Simulation summary

Ba2MgCd3Ge4 (C222) (-0.5% biaxial strain in the (001) plane) was studied in DFT-r2SCAN (remark: doubtful), where its DOS near E$_{F}$ (about ±0.2 eV) equals 0.262 states/eV per atom. NiSi (#59) was studied in DFT-r2SCAN, where its ΔE$_{f}$ equals -0.41 eV/atom. Measurements on NiSi (Pnma) find a formation enthalpy of -0.442 eV/atom (298 K). Li on Cd's site in Mg3CdTe4 (P-4m2) was studied in r2SCAN+rVV10 with HSE06 band edges (remark: further charges may be stable), where its charge-state transition level (0/-) referenced to the VBM equals 0.62 eV and its charge-state transition level (0/-) under the CBM equals 2.15 eV. BaNdInO$_{4}$ (#14) was studied in DFT-r2SCAN, where its ΔE$_{f}$ equals -2.80 eV/atom. CdO (#225) was studied in r2SCAN+rVV10, where its ρ equals 8.28 g/cm3, its energy relative to competing phases equals -347 meV atom⁻¹ and its cohesive energy E$_{c}$ equals 3.40 eV/atom. Measurements on it find a density of 8.15 g/cm³ (293 K, crystalline) and a cohesive energy of 148 kcal/mol (six-coordinate structure). A neutral missing Ge atom ($\mathrm{v_{Ge}}$) (next to 6 Hf and 3 Ti) in HfTiGe (#157) (27-atom cell, μ$_{i}$ = μ$_{i}$(pure element)) was studied in DFT-HSE06 (remark: doubtful: it includes the strain energy of another functional's geometry), where its E$_{form}$ equals 4.49 eV. Within DFT-r2SCAN, BaSrIn$_{4}$O$_{8}$ (#6) (under 12 GPa pressure) is found to have a hole effective mass (harmonic mean over directions) of 1.390 m₀. a (11-20)-oriented Cd$_{3}$Zn$_{2}$Se$_{2}$Te$_{3}$ surface (#160) (6.5 Å thick) was studied in HISS, where its surface EA equals 3.52 eV. Cu$_{3}$IrCd$_{8}$ (#221) was studied in optB88-vdW, where its DOS near E$_{F}$ (about ±0.4 eV) equals 0.400 states/eV per atom. β-RbCuC$_{2}$ was studied in DFT-HSE06, where its theoretical E$_{g}$ equals 3.18 eV. Within DFT-HSE06, SrHgTe2 (I4/mcm) is found to have a theoretical direct band gap of 1.43 eV. Within DFT-r2SCAN, ErNiGa$_{4}$ (#63) is found to have a modulus of rigidity of 53.3 GPa, a modulus of elasticity of 136 GPa, a Poisson's ratio (μ) of 0.28, a ρ of 8.46 g/cm3, an inverse volume compressibility of 101 GPa and an A^U of 0.34. Within r2SCAN+rVV10, YAuSnSe3 (Pnma) is found to have a density of states effective mass for electrons of 0.87 m₀, an effective density of states at the conduction band edge at room temperature of 2e+19 per cm³, an E$_{CB2}$ − E$_{CB1}$ of 0.00 eV, a hole mass of 0.45 m₀, an effective hole mass for density of states calculations of 0.48 m₀ and an effective density of states for holes at room temperature of 8.4e+18 per cm³. La4TiO4Se4 (C2/m) was studied in r2SCAN + SOC (remark: The undoped crystal's own electrons and holes change the coefficient by 10 μV/K or more up to 10¹⁸ per cm³ at 600 K and up to 10¹⁹ at 900 K, and the second set's often at heavier doping and lower temperature too. Those values, of which some even have their sign reversed, hang on the gap, and on giving electrons and holes the same relaxation time. r2SCAN usually makes a gap too narrow. HSE06 gives these bands a gap of 1.42 eV), where its thermopower of the undoped material at 600 K assuming DOS-proportional scattering equals -491 uV/K and its thermopower of the undoped material at 900 K assuming DOS-proportional scattering equals -421 uV/K. Within DFT-r2SCAN, Pd8In2Sn (Immm) is found to have a N(E$_{F}$) of 0.32 per eV per atom. Within DFT-PBEsol, a neutral Ge vacancy (site 2 of 10) in SnGe5 (P3m1) (48-atom cell, Sn-rich) is found to have an E$_{form}$ of 2.15 eV. Within DFT-r2SCAN, a (010)-oriented HgBeS$_{2}$ surface (#33) (S termination above HgBe) is found to have a change in distance of the outermost S atoms from the slab midplane on relaxation of 0.08 Å. a (11-20)-oriented CsInBiH surface (#156) (9.5 Å thick) was studied in DFT-r2SCAN, where its theoretical minimum direct band gap equals 1.353 eV. NaTlTiO$_{3}$ (#15) was studied in r2SCAN shifted to the HSE06 gap, where its real part of the refractive index for E ∥ a at 589 nm equals 2.18, its refractive index along the b axis at 589 nm equals 2.26 and its n(589 nm, E ⊥ ab) equals 2.30. Within DFT-HSE06, La11Ga20SbO48 (F222) is found to have a magnetization M of 0.00 Bohr magnetons per atom. Nb5Si2Sb (I4/mcm) was studied in DFT-r2SCAN, where its Si-site V$_{zz}$ equals 2.11 ×10²¹ V/m², its η of the EFG at Si equals 0.24, its Sb-site V$_{zz}$ equals 7.96 ×10²¹ V/m², its η of the EFG at Sb equals 0.00, its size of the Sb NMR quadrupolar coupling C$_{Q}$ equals 104 MHz and its position of the highest-frequency peak in the antimony NQR spectrum equals 31.3 MHz. Y$_{4}$Ni$_{3}$Ir (#25) was studied in DFT-r2SCAN, where its interband contribution to ε$_{2}$ at 0.5 eV equals 28, its interband contribution to ε$_{2}$ at 0.75 eV equals 22, its interband contribution to ε$_{2}$ at 1 eV equals 31, its interband contribution to ε$_{2}$ at 1.25 eV equals 33, its interband contribution to ε$_{2}$ at 1.5 eV equals 30 and its interband contribution to ε$_{2}$ at 2 eV equals 22. Within r2SCAN+rVV10 with HSE06 band edges, Fm-3m ZrO2(111) on Imma Zn2SnO4(101) [spinel (111)] is found to have a valence-band edge of ZrO$_{2}$ above that of Zn$_{2}$SnO$_{4}$ of -2.50 eV and a conduction-band edge of ZrO$_{2}$ above that of Zn$_{2}$SnO$_{4}$ of -0.316 eV. Electrons in ThAl4C4 (I4/m) was studied in HSE06 + SOC, where its Seebeck coefficient at 600 K and a carrier concentration of 1e+18 cm⁻³ equals -199 uV/K, its Seebeck coefficient at 600 K and a carrier concentration of 1e+19 cm⁻³ equals -356 uV/K, its Seebeck coefficient at 600 K and a carrier concentration of 1e+20 cm⁻³ equals -214 uV/K and its Seebeck coefficient at 600 K and a carrier concentration of 1e+21 cm⁻³ equals -50 uV/K. Sc$_{3}$In (#59) was studied in DFT-r2SCAN, where its Sc 3d PDOS per atom integrated over occupied states equals 1.8, its centroid of the occupied Sc 3d PDOS (E$_{F}$ = 0) equals -1.05 eV, its In 5s PDOS per atom integrated over occupied states equals 1.2, its centroid of the occupied In 5s PDOS (E$_{F}$ = 0) equals -5.92 eV, its In 5p PDOS per atom integrated over occupied states equals 2.9 and its centroid of the occupied In 5p PDOS (E$_{F}$ = 0) equals -1.98 eV. Within DFT-r2SCAN, Y2In3Ga3 (Pmmm) is found to have an Y 4d partial density of states at the Fermi level per eV per Y atom of 0.51, an In 5s partial density of states at the Fermi level per eV per In atom of 0.082, an In 5p partial density of states at the Fermi level per eV per In atom of 0.24, a Ga 4s partial density of states at the Fermi level per eV per Ga atom of 0.11 and a Ga 4p partial density of states at the Fermi level per eV per Ga atom of 0.26. Within GFN1-xTB (tight binding), In$_{4}$NP$_{2}$As (#5) is found to have an E$_{rel}$ (reference: Pmm2 ordering, 29% unlike pairs) of -0.846 meV atom⁻¹. Within DFT-r2SCAN, HfNi3Zn9 (C2/m) is found to have a theoretical E$_{g}$^SOC of 0.00 eV. Within DFT-r2SCAN, Sr$_{5}$NbN$_{5}$ (#57) is found to have a bulk elastic modulus of 78 GPa. Within r2SCAN+rVV10 with HSE06 band edges, a Tb substitutional on Sb ($\mathrm{Tb_{Sb}}$) in chalcostibite CuSbS$_{2}$ (under the most favorable growth conditions for the defect) is found to have a defect formation energy at mid-gap of 0.96 eV. Within r2SCAN+rVV10, hexagonal Ba$_{4}$Ta$_{2}$O$_{9}$(0001) deposited on hexagonal molybdenum ditelluride (0001) is found to have a work of separation (WoS) of 0.226 J/m^2, a minimum distance across the interface d$_{min}$ of 3.62 Å and an interface dipole (ID) of -0.601 eV. Within DFT-HSE06, a missing N atom ($\mathrm{v_{N}}$) in wurtzite-derived Zn$_{3}$WN$_{4}$ (at (0, 0.14, 0.62), Wyckoff 2a) (remark: further charges may be stable) is found to have a charge-state transition level (-/2-) referenced to the VBM of 3.36 eV and a charge-state transition level (-/2-) under the CBM of 0.48 eV.